Calculated properties

compound	space group	system	functional	remark	result
orthorhombic BiSbSe$_3$	-	substitutional Sn on the Bi site (Sn$_{Bi}$)	r2SCAN+rVV10 with HSE06 band edges	further charges may be stable	ZPL position for electron capture by a center of charge 0 0.85 eV; d$_{FC}$ (electron capture, initial charge state 0) 0.23 eV; average phonon energy ⟨ħω⟩ for electron trapping at a defect of charge 0 17 meV; lower bound on the Huang–Rhys factor S for electron capture in charge state 0 13.6; classical barrier for nonradiative electron capture in the 0 charge state 0.42 eV; emission peak energy for radiative electron capture in charge state 0 0.62 eV
V$_2$O$_5$	Pnma, orthorhombic	substitutional Cl on the O site (Cl$_{O}$), 4c site (0.29, 0.25, 0.88)	r2SCAN+rVV10 with HSE06 band edges	-	zero-phonon transition energy for hole capture by the q = 0 defect 2.65 eV; relaxation energy E$_{rel}$ (hole capture, initial charge 0) 0.30 eV; avg. phonon energy (h⁺ capture at q = 0) 83 meV; luminescence band maximum for radiative capture of a hole by the defect with charge 0 2.35 eV
wurtz-stannite Li$_2$CdSiS$_4$	-	Si antisite on the Li site (Si$_{Li}$)	r2SCAN with HSE06 band edges	-	ZPL position for electron capture by a center of charge +3 2.05 eV; d$_{FC}$ (electron capture, initial charge state +3) 0.87 eV; average phonon energy ⟨ħω⟩ for electron trapping at a defect of charge +3 22 meV; lower bound on the Huang–Rhys factor S for electron capture in charge state +3 39.8; classical barrier for nonradiative electron capture in the +3 charge state 0.40 eV; emission peak energy for radiative electron capture in charge state +3 1.18 eV
4H-SiC	-	substitutional Nb on the C site (Nb$_{C}$), at (0, 0, 0.19), Wyckoff 2a	DD-RSH-CAM	-	ZPL position for electron capture by a center of charge +2 1.81 eV; emission peak energy for radiative electron capture in charge state +2 1.67 eV; free-to-bound emission linewidth at 300 K (electron capture in charge state +2) 0.20 eV
Ag2InBS4	I-4	Co on In's site	r2SCAN with HSE06 band edges	-	ZPL position for electron capture by a center of charge 0 1.32 eV; d$_{FC}$ (electron capture, initial charge state 0) 0.13 eV; emission peak energy for radiative electron capture in charge state 0 1.19 eV; free-to-bound emission linewidth at 300 K (electron capture in charge state 0) 0.19 eV
Pb$_5$Zr$_4$TiO$_{15}$	Cm, monoclinic	Pb antisite on the Zr site (Pb$_{Zr}$), at (0.45, 0, 0.11), Wyckoff 2a	r2SCAN with HSE06 band edges	further charges may be stable	ZPL position for electron capture by a center of charge -1 2.16 eV; d$_{FC}$ (electron capture, initial charge state -1) 1.12 eV; average phonon energy ⟨ħω⟩ for electron trapping at a defect of charge -1 61 meV; classical barrier for nonradiative electron capture in the -1 charge state 0.24 eV; emission peak energy for radiative electron capture in charge state -1 1.04 eV; free-to-bound emission linewidth at 300 K (electron capture in charge state -1) 0.68 eV
wolframite-type MgMoO4	P2/c	interstitial Mg	r2SCAN with HSE06 band edges	further charges may be stable	zero-phonon transition energy for hole capture by the q = +1 defect 2.78 eV; relaxation energy E$_{rel}$ (hole capture, initial charge +1) 0.88 eV; avg. phonon energy (h⁺ capture at q = +1) 75 meV; lower bound on the Huang–Rhys factor S for hole capture in charge state +1 11.7; classical hole capture barrier (q = +1) 1.03 eV; luminescence band maximum for radiative capture of a hole by the defect with charge +1 1.90 eV
Cu$_2$GaBS$_4$	I$\bar{4}$, tetragonal	substitutional Si on the Ga site (Si$_{Ga}$)	r2SCAN with HSE06 band edges	-	zero-phonon transition energy for hole capture by the q = -1 defect 2.01 eV; relaxation energy E$_{rel}$ (hole capture, initial charge -1) 0.55 eV; luminescence band maximum for radiative capture of a hole by the defect with charge -1 1.46 eV; 300 K emission peak width (FWHM) for capture of a VBM hole by the -1 charge state 0.42 eV
Zn$_4$TeSe$_3$	P$\bar{4}$3m, cubic	substitutional F on the Te site (F$_{Te}$)	r2SCAN+rVV10 with HSE06 band edges	-	zero-phonon transition energy for hole capture by the q = -1 defect 1.22 eV; relaxation energy E$_{rel}$ (hole capture, initial charge -1) 0.57 eV; avg. phonon energy (h⁺ capture at q = -1) 22 meV; lower bound on the Huang–Rhys factor S for hole capture in charge state -1 26.4; classical hole capture barrier (q = -1) 0.19 eV; luminescence band maximum for radiative capture of a hole by the defect with charge -1 0.65 eV
Zn$_8$Se$_7$S	F$\bar{4}$3m, cubic	native S interstitial (S$_{i}$)	HSE06	-	ZPL position for electron capture by a center of charge +1 2.21 eV; d$_{FC}$ (electron capture, initial charge state +1) 0.43 eV; average phonon energy ⟨ħω⟩ for electron trapping at a defect of charge +1 37 meV; lower bound on the Huang–Rhys factor S for electron capture in charge state +1 11.7; classical barrier for nonradiative electron capture in the +1 charge state 1.83 eV; emission peak energy for radiative electron capture in charge state +1 1.78 eV
Li$_4$UO$_5$	I4/m, tetragonal	substitutional Nb on the U site (Nb$_{U}$)	r2SCAN with HSE06 band edges	-	ZPL position for electron capture by a center of charge 0 2.88 eV; d$_{FC}$ (electron capture, initial charge state 0) 1.29 eV; average phonon energy ⟨ħω⟩ for electron trapping at a defect of charge 0 58 meV; lower bound on the Huang–Rhys factor S for electron capture in charge state 0 22.4; classical barrier for nonradiative electron capture in the 0 charge state 0.49 eV; emission peak energy for radiative electron capture in charge state 0 1.59 eV
Zr$_3$O$_3$N$_2$	Cm, monoclinic	substitutional C on the N site (C$_{N}$), at (0.09, 0, 0.18), Wyckoff 2a	r2SCAN with HSE06 band edges	further charges may be stable	ZPL position for electron capture by a center of charge 0 2.59 eV; d$_{FC}$ (electron capture, initial charge state 0) 0.68 eV; average phonon energy ⟨ħω⟩ for electron trapping at a defect of charge 0 59 meV; lower bound on the Huang–Rhys factor S for electron capture in charge state 0 11.6; emission peak energy for radiative electron capture in charge state 0 1.91 eV
Li$_3$SbO$_4$	P2/c, monoclinic	substitutional N on the O site (N$_{O}$), 4g (0.28, 0.4, 0.51)	r2SCAN with HSE06 band edges	-	ZPL position for electron capture by a center of charge 0 2.85 eV; d$_{FC}$ (electron capture, initial charge state 0) 1.24 eV; average phonon energy ⟨ħω⟩ for electron trapping at a defect of charge 0 68 meV; lower bound on the Huang–Rhys factor S for electron capture in charge state 0 18.2; classical barrier for nonradiative electron capture in the 0 charge state 0.52 eV; emission peak energy for radiative electron capture in charge state 0 1.61 eV
CuPt-ordered InGaP$_2$	-	native P interstitial (P$_{i}$)	r2SCAN with HSE06 band edges	-	ZPL position for electron capture by a center of charge +1 0.90 eV; d$_{FC}$ (electron capture, initial charge state +1) 0.92 eV
Zn$_4$P$_6$N$_{12}$S	I$\bar{4}$3m, cubic	native N interstitial (N$_{i}$)	r2SCAN with HSE06 band edges	further charges may be stable	zero-phonon transition energy for hole capture by the q = -1 defect 3.15 eV; relaxation energy E$_{rel}$ (hole capture, initial charge -1) 0.51 eV; avg. phonon energy (h⁺ capture at q = -1) 63 meV; classical hole capture barrier (q = -1) 3.39 eV; luminescence band maximum for radiative capture of a hole by the defect with charge -1 2.64 eV; 300 K emission peak width (FWHM) for capture of a VBM hole by the -1 charge state 0.46 eV
B$_2$AsP	P$\bar{4}$m2, tetragonal	substitutional O on the As site (O$_{As}$)	r2SCAN with HSE06 band edges	-	zero-phonon transition energy for hole capture by the q = -1 defect 1.36 eV; relaxation energy E$_{rel}$ (hole capture, initial charge -1) 0.26 eV; avg. phonon energy (h⁺ capture at q = -1) 51 meV; lower bound on the Huang–Rhys factor S for hole capture in charge state -1 5.2; classical hole capture barrier (q = -1) 1.14 eV; luminescence band maximum for radiative capture of a hole by the defect with charge -1 1.10 eV